DFT results

## SiO₂ (#122), holes
r2SCAN with spin–orbit coupling results
Seebeck coefficient at 600 K (doping 1e+18 per cm³): 848 μV/K
Seebeck coefficient at 600 K (doping 1e+19 per cm³): 649 μV/K
Seebeck coefficient at 600 K (doping 1e+20 per cm³): 452 μV/K
Seebeck coefficient at 600 K (doping 1e+21 per cm³): 261 μV/K

## Zn₂TeSe (#122), holes
HSE06 with spin–orbit coupling results
Seebeck coefficient at 600 K (doping 1e+18 per cm³): 575 μV/K
Seebeck coefficient at 600 K (doping 1e+19 per cm³): 379 μV/K
Seebeck coefficient at 600 K (doping 1e+20 per cm³): 197 μV/K
Seebeck coefficient at 600 K (doping 1e+21 per cm³): 70 μV/K

## ZnGa2SiAs4 (I-42m), electrons
HSE06 with spin–orbit coupling results
Seebeck coefficient at 600 K (doping 1e+18 per cm³): -470 μV/K
Seebeck coefficient at 600 K (doping 1e+19 per cm³): -281 μV/K
Seebeck coefficient at 600 K (doping 1e+20 per cm³): -150 μV/K
Seebeck coefficient at 600 K (doping 1e+21 per cm³): -82 μV/K

## ErAgPb (#189), holes
r2SCAN with spin–orbit coupling results
remark: The undoped crystal's own electrons and holes change the coefficient by 10 μV/K or more up to 10²⁰ per cm³ at 300 K, up to 10²¹ at 600 K and up to 10²¹ at 900 K, and the second set's often at heavier doping and lower temperature too. Those values, of which some even have their sign reversed, hang on the overlap, and on giving electrons and holes the same relaxation time. r2SCAN can close a real gap. In the DFT code and without spin-orbit coupling, HSE06 gives these bands no gap
Seebeck coefficient at 600 K (doping 1e+18 per cm³): -12 μV/K
Seebeck coefficient at 600 K (doping 1e+19 per cm³): -11 μV/K
Seebeck coefficient at 600 K (doping 1e+20 per cm³): -6 μV/K
Seebeck coefficient at 600 K (doping 1e+21 per cm³): 42 μV/K

## CuAu-ordered Ga2AsP (P-4m2), holes
HSE06 with spin–orbit coupling results
Seebeck coefficient at 600 K (doping 1e+18 per cm³): 569 μV/K
Seebeck coefficient at 600 K (doping 1e+19 per cm³): 374 μV/K
Seebeck coefficient at 600 K (doping 1e+20 per cm³): 197 μV/K
Seebeck coefficient at 600 K (doping 1e+21 per cm³): 76 μV/K

## HgCd₇Te₈ (#216), mobile electrons
HSE06 with spin–orbit coupling results
Seebeck coefficient at 600 K (doping 1e+18 per cm³): -277 μV/K
Seebeck coefficient at 600 K (doping 1e+19 per cm³): -114 μV/K

## TiAs2O7 (C2/c), electrons
r2SCAN with spin–orbit coupling results
Seebeck coefficient at 600 K (doping 1e+18 per cm³): -735 μV/K
Seebeck coefficient at 600 K (doping 1e+19 per cm³): -537 μV/K
Seebeck coefficient at 600 K (doping 1e+20 per cm³): -342 μV/K
Seebeck coefficient at 600 K (doping 1e+21 per cm³): -164 μV/K

## pyrochlore Y₂Pt₂O₇, holes
r2SCAN with spin–orbit coupling results
remark: The holes are so heavy that they may hop rather than move in bands, which the calculation assumes
Seebeck coefficient at 600 K (doping 1e+18 per cm³): 836 μV/K
Seebeck coefficient at 600 K (doping 1e+19 per cm³): 637 μV/K
Seebeck coefficient at 600 K (doping 1e+20 per cm³): 439 μV/K
Seebeck coefficient at 600 K (doping 1e+21 per cm³): 241 μV/K

## ScVO₄ (#13), holes
r2SCAN with spin–orbit coupling results
Seebeck coefficient at 600 K (doping 1e+18 per cm³): 719 μV/K
Seebeck coefficient at 600 K (doping 1e+19 per cm³): 521 μV/K
Seebeck coefficient at 600 K (doping 1e+20 per cm³): 326 μV/K
Seebeck coefficient at 600 K (doping 1e+21 per cm³): 150 μV/K

## KAlSi₃O₈ (#2), holes
r2SCAN with spin–orbit coupling results
remark: The holes are so heavy that they may hop rather than move in bands, which the calculation assumes
Seebeck coefficient at 600 K (doping 1e+18 per cm³): 767 μV/K
Seebeck coefficient at 600 K (doping 1e+19 per cm³): 569 μV/K
Seebeck coefficient at 600 K (doping 1e+20 per cm³): 370 μV/K
Seebeck coefficient at 600 K (doping 1e+21 per cm³): 168 μV/K

## CdZnTe₂ (#8), holes
HSE06 with spin–orbit coupling results
Seebeck coefficient at 600 K (doping 1e+18 per cm³): 545 μV/K
Seebeck coefficient at 600 K (doping 1e+19 per cm³): 351 μV/K
Seebeck coefficient at 600 K (doping 1e+20 per cm³): 181 μV/K
Seebeck coefficient at 600 K (doping 1e+21 per cm³): 56 μV/K

## As2Se2S (C2/m), holes
HSE06 with spin–orbit coupling results
Seebeck coefficient at 600 K (doping 1e+18 per cm³): 634 μV/K
Seebeck coefficient at 600 K (doping 1e+19 per cm³): 436 μV/K
Seebeck coefficient at 600 K (doping 1e+20 per cm³): 247 μV/K
Seebeck coefficient at 600 K (doping 1e+21 per cm³): 90 μV/K